Y2Pt (Pnma), (001) surface / r2SCAN (remark: on (001), C next to Y, H to Pt and Y) / adsorption energy ΔE_ads of CH4 dissociated into neighboring fragments, calculated with r2SCAN -0.59 eV